First-principles data

GGA-PBE gives Ti6InTe (space group Pm-3) a magnetic moment per formula unit of 0.00 μB.

GGA-PBEsol gives Sc2Ir3Al (space group Cmmm) a magnetic moment per formula unit of 0.00 μB.